| Compound | Space group | Functional | Remark | Result |
|---|---|---|---|---|
| SnSi2 | I4/mmm, No. 139 | r²SCAN | - | unit cell volume (Z = 2) 118.0 Å³ |
| BaZn(CO3)2 | P212121, No. 19 | r²SCANh | - | unit cell volume 518.8 Å³; number of atoms in the cell 40; volume per atom 12.97 Å³ |
| Sc5AuCu4 | P4/mmm | PET-OMAD-S (machine-learned potential) | - | unit cell volume 170.0 Å³; number of formula units Z 1; volume per atom 17.00 Å³ |
| ZnUO4 | Pbcn | r²SCAN | - | unit cell volume 299.8 Å³; number of formula units Z 4; volume per atom 12.49 Å³ |
| Fe2Te3 | R-3, No. 148 | GGA-PBEsol | - | unit cell volume (hexagonal axes, 30 atoms) 597.3 Å³ |
| KHg4 | I4/mmm | GGA-PBE | - | unit cell volume (10 atoms) 334.3 Å³ |
| YGe3 | Cmcm, No. 63 | r²SCAN | - | unit cell volume (Z = 4) 330.8 Å³ |
| MnFeNi2 | I-4m2 | MACE-MPA-0 (machine-learned potential) | not the ground state | unit cell volume (Z = 2) 93.12 Å³ |